- Zr2CH2 [P-3m1]: r²SCAN unit cell volume 53.55 Å³, number of formula units Z 1, volume per atom 10.71 Å³
- TaHf2Te6 [C2/m]: rev-vdW-DF2 cell volume V (Z = 2) 529.6 Å³
- CdZnTe2 [P3m1]: SevenNet-l3i5 (machine-learned potential) cell volume 132.1 Å³, number of formula units Z 1
- HfZrSe2Te2 [Pm]: r²SCAN+D3(BJ) unit-cell volume 168.9 Å³, number of atoms in the cell 6, volume per atom 28.14 Å³
- CdAgKS2 [P2/c]: SevenNet-l3i5 (machine-learned potential) unit cell volume (10 atoms) 279.0 Å³
- thortveitite-type In2Ge2O7 [C2/m]: r²SCAN-L volume of the unit cell 288.5 Å³, number of formula units Z 2
- SnNaS2 [R-3m]: r²SCAN+rVV10 conventional cell volume (hexagonal axes, 12 atoms) 259.6 Å³
- ZrSi3 [Pm-3m]: GGA-PBEsol unit-cell volume (4 atoms) 61.61 Å³, volume per atom 15.40 Å³
- Cd12Ge17B8O58 [P-4]: revPBE+D3 conventional cell volume 1076 Å³, number of atoms in the cell 95
- Zn15Ni8Ca6 [Fm-3m]: r²SCAN volume of the unit cell (Z = 4) 1877 Å³
- AlMoO9P2 [P4/ncc]: r²SCAN+U unit cell volume (Z = 4) 676.5 Å³
- HfNb3CN3 [P3m1]: GGA-PBEsol cell volume V 86.38 Å³, number of atoms in the cell 8, volume per atom 10.80 Å³
- CrLiGe2O6 [P21/c]: r²SCAN+rVV10 cell volume V 427.6 Å³, number of formula units Z 4
- B4N3P [R-3m]: PBE+D3(BJ) unit cell volume (hexagonal axes) 524.9 Å³, number of formula units Z 6
- Nb4Ta [I4/m]: r²SCAN+D3(BJ)-ATM unit-cell volume 178.5 Å³, number of atoms in the cell 10
- CdCsSb [P63/mmc]: GGA-PBEsol unit cell volume (Z = 2) 235.5 Å³, volume per atom 39.24 Å³
- AlAgCd2Te4 [I-42m]: r²SCAN+rVV10 unit-cell volume (Z = 2) 519.2 Å³, volume per atom 32.45 Å³
- GdFeGe2O7 [Cmme]: PBE+U unit-cell volume 523.2 Å³, number of formula units Z 4
- AlGa2N3 [P63mc]: GGA-PBEsol cell volume V 132.8 Å³, number of atoms in the cell 12, volume per atom 11.07 Å³
- ZnCdAs2P2 [C2221]: r²SCAN cell volume V 524.6 Å³, number of formula units Z 4
- Au8Bi [P4/nmm]: r²SCAN volume of the conventional unit cell 342.4 Å³, number of formula units Z 2
- Er7LaNa24Br48 [P-1]: r²SCAN+rVV10 volume of the unit cell 2285 Å³, number of atoms in the cell 80
- CoP2O4 [P42/mbc]: PBE+U cell volume V (28 atoms) 381.4 Å³, volume per atom 13.62 Å³
- Mg3SeO6 [R-3]: r²SCAN+rVV10 unit-cell volume (hexagonal axes, 60 atoms) 605.8 Å³